First-principles data

At the SOGGA level, neutral cobalt on the aluminum site (CoAl) (site 3 of 3) in tetragonal Co$_{4}$PtAl$_{5}$ (P4/mmm, tetragonal) (40-site supercell) shows an electronic density of states near the Fermi level (within about 0.4 eV) of 0.550 states/eV per atom, a spin polarization near the Fermi level of -12.62 %, a net μ$_{spin}$ per cell of 3.619 Bohr magnetons and a largest on-site spin moment of 1.660 Bohr magnetons.
At the r²SCAN with HSE06 band edges level, aluminum on the silicon site (AlSi) in triclinic Ag$_{10}$Si$_{4}$O$_{13}$ (P$\bar{1}$, triclinic) (atomic position 2i: 0.22, 0.58, 0.75) (remark: further charges may be stable) shows a 0–0 transition energy for electron capture starting from charge state 0 of 0.94 eV, a lattice reorganization energy λ (e⁻ capture, initial q = 0) of 0.54 eV, a mean phonon energy E$_{ph}$ for capture of an electron by the 0 charge state of 51 meV and a classical nonradiative multiphonon (NMP) barrier for electron capture in charge state 0 of 0.07 eV.
At the r2SCAN meta-GGA level, tetragonal RuPd$_{3}$Al$_{4}$ (P4/mmm, tetragonal) shows a DOS(E$_{F}$) of 0.29 per eV per atom.
According to r²SCAN + spin-orbit coupling, orthorhombic Ni$_{5}$Zn$_{2}$ (Cccm, orthorhombic) has a magnetic polarization J (spin only) of 0.26 T.
At the r2SCAN meta-GGA level, orthorhombic Na$_{2}$HgIn$_{3}$ (Pmm2, orthorhombic) shows a Hg 5d orbital occupancy per atom of 9.9, a centre of gravity of the occupied Hg 5d states with respect to the Fermi energy of -7.68 eV, an In 5s orbital occupancy per atom of 1.3, a centre of gravity of the occupied In 5s states with respect to the Fermi energy of -5.47 eV, an In 5p orbital occupancy per atom of 2.3 and a centre of gravity of the occupied In 5p states with respect to the Fermi energy of -2.50 eV.
According to r2SCAN meta-GGA, rhombohedral Cs$_{2}$AcU$_{3}$O$_{12}$ (R$\bar{3}$m, rhombohedral) has a net spin moment with SOC of 0.00 μB per formula unit.
At the r²SCAN shifted to the HSE06 gap level, Ca2PdO4 (Pbam) shows a zero-frequency electronic refractive index of 2.29, an optical dielectric constant of 5.26, a real part of the complex refractive index at 589 nm of 2.43, a long-wavelength birefringence of 0.211, a birefringence Δn at 589 nm of 0.240 and an energy at which direct absorption first reaches 1 per micrometre of 2.81 eV.
At the OFR2 level, FePdS2 (P-6m2) (-1% uniaxial strain along [0001]) shows an electronic density of states near the Fermi level (within about 0.2 eV) of 0.796 states/eV per atom, a mean magnitude of the group velocity on the Fermi surface of 2.577 10⁵ m/s, a spin polarization near the Fermi level of -26.00 % and a largest on-site spin moment of 1.019 Bohr magnetons.
At the r2SCAN meta-GGA level, MgPdZn2Ga (Cmcm) shows a Pd 4d orbital occupancy per atom of 9.5, a centre of gravity of the occupied Pd 4d states with respect to the Fermi energy of -3.99 eV, a Zn 3d orbital occupancy per atom of 10, a centre of gravity of the occupied Zn 3d states with respect to the Fermi energy of -7.78 eV, a Ga 4s orbital occupancy per atom of 1.5 and a centre of gravity of the occupied Ga 4s states with respect to the Fermi energy of -6.68 eV.
According to r²SCAN + spin-orbit coupling, p-type transport in γ-Ge$_{3}$N$_{4}$ has a thermopower at 900 K for a doping level of 1e+18 cm⁻³ of 875 uV/K, a thermopower at 900 K for a doping level of 1e+19 cm⁻³ of 677 uV/K, a thermopower at 900 K for a doping level of 1e+20 cm⁻³ of 478 uV/K and a thermopower at 900 K for a doping level of 1e+21 cm⁻³ of 280 uV/K.
At the r2SCAN meta-GGA level, monoclinic Na$_{2}$In$_{3}$Ge (Cm, monoclinic) shows a L* of 79, a CIE a* of -2, a yellowness (b*) of -5 and a metric chroma C*$_{ab}$ of 5.
According to r²SCAN+rVV10, P3$_{1}$21 AlPO$_{4}$(0001)/R$\bar{3}$m Ba$_{3}$As$_{2}$O$_{8}$(0001) has a minimum atom–atom distance between film and substrate of 1.80 Å.